We ran SCAN on Ti2Cr (I4/mmm) and found that its cell volume V (Z = 2) is 89.87 Å³ and its volume per atom is 14.98 Å³.